Calculated properties

* monoclinic NaInGe2O6 [C2/c], 300 K: r2SCAN lattice thermal conductivity (a) 2.9 W/(m K), lattice thermal conductivity (b) 2.8 W/(m K), lattice thermal conductivity (c) 4.7 W/(m K)
* tetragonal Nb8Ir [I4/mmm]: r2SCAN volume 17.5 Å³ per atom